Computed values

DFT (PBEsol) run on tetragonal Ga2Mn2Si2Sn3 (I4/mmm, tetragonal) finished: density ρ = 6.86 g cm⁻³, energy relative to competing phases = 75 meV/atom, density of states at the Fermi level = 0.56 per eV per atom
DFT (r2SCAN) run on monoclinic LaMgN3Ti (C2/c, monoclinic) finished: density ρ = 5.45 g cm⁻³, energy relative to competing phases = 8 meV/atom, E_coh = 5.66 eV per atom
r²SCAN+rVV10 run on monoclinic As5Sc6Se (C2/m, monoclinic) finished: density ρ = 4.94 g cm⁻³, E_coh = 5.30 eV per atom, density of states at the Fermi level = 0.184 per eV per atom
DFT (r2SCAN) run on orthorhombic AgNb2Se4 (Pnma, orthorhombic) finished: density ρ = 6.37 g cm⁻³, energy relative to competing phases = 12 meV/atom, E_coh = 4.54 eV per atom, density of states at the Fermi level = 0.11 per eV per atom
r²SCAN+rVV10 run on monoclinic AuCuSe2 (C2/m, monoclinic) finished: density ρ = 8.84 g cm⁻³, E_coh = 3.44 eV per atom, density of states at the Fermi level = 0.265 per eV per atom
DFT (r2SCAN) run on orthorhombic Al3CoY3 (Cmcm, orthorhombic) finished: density ρ = 4.32 g cm⁻³, energy relative to competing phases = 83 meV/atom, E_coh = 4.34 eV per atom, density of states at the Fermi level = 0.48 per eV per atom
a learned potential run on glassy Si0.64Mg0.36O1.64 finished: density ρ = 2.459 g cm⁻³, total atomic number density = 73.825 atoms/nm³, ⟨CN_cation⟩ = 4.225
DFT (r2SCAN) run on YLu3Ag2O4 (Amm2) finished: density ρ = 8.624 g cm⁻³, mean nearest-neighbour (NN) spacing = 2.406 Å, lattice parameter along the a axis = 5.432 Å, unit cell dimension b = 5.432 Å, cell length c = 11.66 Å, average distance from Y to its 4 nearest neighbors = 2.227 Å
DFT (r2SCAN) run on tetragonal Mo5NbTi2 (P4/mmm, tetragonal) finished: density ρ = 8.733 g cm⁻³, mean nearest-neighbour (NN) spacing = 2.741 Å, lattice parameter along the a axis = 6.331 Å, cell length c = 6.341 Å
r²SCAN+rVV10 run on amorphous Zr75Hf19Al6 oxide (remark: a learned potential made the glass) finished: density ρ = 6.288 g cm⁻³, E = 152.445 GPa, ⟨CN_cation⟩ = 6.570, mean bond length = 2.124 Å, per-atom formation energy = -3.655 eV per atom
r²SCAN+rVV10 run on rhombohedral H6K2O6Pb (R-3, rhombohedral) finished: density ρ = 4.04 g cm⁻³, energy relative to competing phases = -28 meV/atom, E_coh = 3.71 eV per atom
a learned potential run on glassy Ge31S62Si7 finished: density ρ = 2.709 g cm⁻³, total atomic number density = 36.783 atoms/nm³, average number of nearest neighbors per atom = 2.711
r²SCAN+rVV10 run on orthorhombic AuIn4S3 (Pmmn, orthorhombic) finished: density ρ = 6.44 g cm⁻³
hybrid DFT (HSE06) run on orthorhombic CdNa2S3SeSi (Cmm2, orthorhombic) finished: density ρ = 3.432 g cm⁻³, mean nearest-neighbour (NN) spacing = 2.421 Å, lattice parameter along the a axis = 10.23 Å, unit cell dimension b = 10.49 Å, cell length c = 6.525 Å
r²SCAN+U run on rhombohedral Co2CuO3 (R3m, rhombohedral) finished: density ρ = 6.02 g cm⁻³, energy relative to competing phases = 68 meV/atom
r²SCAN+rVV10 run on glassy Zn0.52Ga0.24Al0.17Zr0.07O1.275 (remark: a learned potential made the glass) finished: density ρ = 4.94 g cm⁻³